DFT results

Formula, Symmetry, Method, Atomic volume [Å3/atom]
CaZn₂Ti₂Ta₂O₁₂, "R3̄, no. 148", HSE06, 11.7